Calculated properties

| crystal | symmetry | method | highest polar longitudinal frequency [cm-1] |
|---|---|---|---|
| rhombohedral InScSeS | R3m, No. 160 | r2SCAN meta-GGA | 340 |
| Ca2FeGaO5 | Pnma | r2SCAN+U and HSE06 | 755 |